At the r²SCAN+rVV10 level, BiO6RhRu (space group #149) shows a total spin moment of 2.00 μB per formula unit.
At the r²SCAN+rVV10 level, Ti3Nb3Sb2 (space group R32) shows a net magnetic moment of 0.00 μB per formula unit.
According to r²SCAN+rVV10, 2H-WTe2 (space group P63/mmc) has a magnetic moment per formula unit of 0.00 μB.
At the PBE level, CoO4Os (space group #216) shows a magnetic moment of 1.00 μB per formula unit.
At the r²SCANh level, infinite-layer LaNiO2 shows a net magnetic moment of 0.0 μB/formula unit.
According to PBEsol, Fe2Ga3InSe8 (space group #5) (remark: another spin order may be lower) has a magnetic moment of 8.00 μB/formula unit.
At the r²SCAN+rVV10 level, InGeTe (space group R-3m) shows a total spin moment of 0.00 μB per formula unit.
According to r2SCAN, VPd9In2 (space group P4/mmm) has a net moment of 0.00 μB/formula unit.
At the r²SCAN+rVV10 level, AsMnO3 (space group #107) (remark: another spin order may be lower) shows a net magnetic moment of 0.95 μB/formula unit.
At the HISS level, Cl5Fr2MoO (space group #107) (remark: other calculations of this phase find no net moment) shows a net magnetic moment of 1.00 μB/formula unit.
According to r2SCAN, CdAl2SnAs4 (space group I-4) has a magnetic moment per formula unit of 0.00 μB.
At the r2SCAN level, AgO2Rh (space group #194) shows a magnetic moment of 0.00 μB/formula unit.
At the r²SCAN+rVV10 level, Al2As4CdSi (space group #121) shows a magnetic moment of 0.00 μB/formula unit.
According to TASK, D022-Mn3Ga (space group I4/mmm) has a net magnetic moment of 3.54 μB per formula unit.
At the r²SCAN+rVV10 level, Li3BaCd2P3 (space group P63/mmc) shows a net magnetic moment of 0.00 μB/formula unit.
At the r²SCAN+rVV10 level, PuS3Sc (space group #62) shows a net magnetisation per formula unit of 5.0 μB.
At the r2SCAN level, W4Si8N16F (space group P63mc) shows a total magnetic moment of 0.00 μB/formula unit.
At the r2SCAN level, Fe3Pd8 (space group #12) shows a total spin moment of 12.24 μB per formula unit.
According to r2SCAN, Co2In5La (space group #71) has a magnetic moment of 0.00 μB per formula unit.
At the r2SCAN level, AlNi6Ti (space group #123) (remark: the magnetic order is undecided) shows a net magnetic moment of 0.58 μB per formula unit.
At the r2SCAN level, C4MoTi3 (space group #65) shows a net magnetic moment of 0.00 μB/formula unit.
At the r2SCAN level, Cu2Se5Zn3 (space group #160) shows a total magnetic moment of 0.00 μB/formula unit.
According to PBEsol+SOC, C6H18Cr2N12 (space group #148) (remark: another spin order may be lower) has a magnetic moment of 6.00 μB/formula unit.
According to r²SCAN+rVV10, Co2MnSe6 (space group #12) (remark: other calculations of this phase find no net moment) has a total spin moment per formula unit of 2.77 μB.
At the r²SCAN+D4 level, CuNF (space group P-3m1) shows a total spin moment of 0.00 μB/formula unit.
At the LDA level, germanium diphosphide (space group #113) shows a total spin moment per formula unit of 0.00 μB.
At the HSE06 level, Cs2F6Pb (space group #164) shows a magnetic moment of 0.00 μB per formula unit.
At the r²SCAN+rVV10 level, AcCuSb2 (space group #139) shows a total magnetization of 0.00 μB per formula unit.
At the r²SCANh level, AlIn2RhS6 (space group #146) shows a magnetic moment per formula unit of 0.00 μB.
According to r2SCAN, AlB2-type CrB2 (space group P6/mmm) has a magnetic moment of 0.00 μB/formula unit.
At the r2SCAN level, Na3O3PS (space group #161) shows a total spin moment of 0.00 μB per formula unit.
At the r2SCAN level, Ca2SnS4 (space group P21/m) shows a net moment per formula unit of 0.00 μB.